HfO2 (Pca21), Sr on Hf's site next to interstitial H by HSE => metastable charge-state transition level (0/−) referenced to the VBM 0.99 eV, metastable charge-state transition level (0/−) under the CBM 5.09 eV, metastable charge-state transition level (−/2−) referenced to the VBM 5.86 eV, metastable charge-state transition level (−/2−) under the CBM 0.22 eV, metastable charge-state transition level (2−/3−) referenced to the VBM 2.41 eV, metastable charge-state transition level (2−/3−) under the CBM 3.68 eV
SiO2 (I-42d) by r²SCAN => specific heat c at T = 300 K 0.738 kJ/(kg K)
Ca5MnO6 (C2/m) by r²SCAN+U => electric field gradient Vzz at Mn -0.85 ×10²¹ V/m², ηQ(Mn) 0.22, Mn NQCC (absolute value) 6.75 MHz, maximum manganese nuclear quadrupole resonance (NQR) frequency 2.01 MHz
monoclinic CuP2TeO8 (P2_1/m) by r²SCAN => ΔE to next VB (same spin) 0.01 eV
orthorhombic CsNdCdTe3 (Cmcm) by r²SCAN+rVV10 shifted to the HSE06 gap => refractive index n along [100] at λ = 589 nm 2.99, refractive index along the b axis at 589 nm 2.69, n (E ∥ c, λ = 589 nm) 2.91
CaBe2Ge2-type BaPt2As2(102) surface by r²SCAN (remark: perhaps lowered by a distortion) => surface energy σ 0.6 J/m2
Hf4Ni3Pd (Pmm2) by r²SCAN => width of the energy range where the principal components of Re ε differ in sign 0.00 eV, mean interband ε″ (800–2500 nm) 45
Ta2VMo6 (C2/m) by r²SCAN => C44 112 GPa, C55 124 GPa, C66 112 GPa, C15 -19.0 GPa, C25 29.4 GPa, C35 -14.6 GPa
monoclinic Ba2Cu5Si4 (C2/m) by r²SCAN => Ba 5d contribution to N(EF) in states per eV per Ba atom 0.43, Cu 3d contribution to N(EF) in states per eV per Cu atom 0.099, Si 3p contribution to N(EF) in states per eV per Si atom 0.36
Sc4Os7Ge6 (Im-3m), (110) surface by RPBE => non-dissociative N2 adsorption energy with the RPBE functional -0.55 eV
triclinic La3Mo4O16F (P-1), molybdenum antisite on the lanthanum site (Mo_La), site 2i at 0.28 0.66 0.11, in the growth that favours it most by r²SCAN with HSE06 band edges => E_form at the VBM (q = -3) 16.47 eV
tetragonal TiFe2Ni9 (P4/mmm) by r²SCAN => Im ε_inter at ħω = 0.5 eV 48, Im ε_inter at ħω = 0.75 eV 50, Im ε_inter at ħω = 1 eV 56, Im ε_inter at ħω = 1.25 eV 67, Im ε_inter at ħω = 1.5 eV 49, Im ε_inter at ħω = 2 eV 36